Within r²SCAN with HSE06 band edges, S on F's site in SrAlF5 (P21/c) (site 4e at 0.22 0.61 0.85) (remark: further charges may be stable) is found to have a zero phonon line (hole capture at charge -1) of 5.40 eV, a relaxation energy (hole capture at charge -1) of 1.53 eV, a mean phonon energy (hole capture at charge -1) of 50 meV, a lower bound on the Huang Rhys factor (hole capture at charge -1) of 30.3, a classical barrier to nonradiative capture (hole capture at charge -1) of 2.46 eV and an emission peak if radiative (hole capture at charge -1) of 3.87 eV.
Within r²SCAN+rVV10, PtSn$_{3}$S$_{8}$ (R-3m, No. 166) (temp. 300 K) is found to have a median speed (heat carriers along the best direction) of 2.7 km/s and a median lifetime (heat carriers along the best direction) of 25 ps.
YCuSb$_{2}$ (P4/nmm, No. 129) was studied in DFT-r2SCAN, where its formation energy equals -0.7 eV per atom.
hexagonal chlorapatite Ca$_{5}$(PO$_{4}$)$_{3}$Cl was studied in DFT-r2SCAN, where its electron density of states mass equals 0.54 m_e, its effective density of conduction states at 300 K equals 9.8e+18 per cm³, its distance to the next conduction band equals 0.24 eV, its hole mass equals 4.7 m_e, its hole density of states mass equals 7.5 m_e and its effective density of valence states at 300 K equals 5.2e+20 per cm³.
Y$_{2}$ZnSe (Cmcm, No. 63) was studied in DFT-r2SCAN, where its elastic constant (C44) equals 39.3 GPa, its elastic constant (C55) equals 74.3 GPa and its elastic constant (C66) equals 40.2 GPa.
Within DFT-HSE06, TaAsTe (Immm, No. 71) is found to have a volume of 21 Å³ per atom.
Within DFT-r2SCAN, Cs$_{2}$LiAsO$_{4}$ (Cmc2$_{1}$, No. 36) is found to have a mean phonon frequency (Cs) of 66 cm-1, a mean phonon frequency (Li) of 407 cm-1, a mean phonon frequency (As) of 318 cm-1 and a mean phonon frequency (O) of 406 cm-1.
Li$_{4}$Fe$_{2}$O$_{5}$ (Cmmm, No. 65) was studied in DFT-r2SCAN, where its mean field temperature equals 917 K and its Curie Weiss temperature equals -842 K.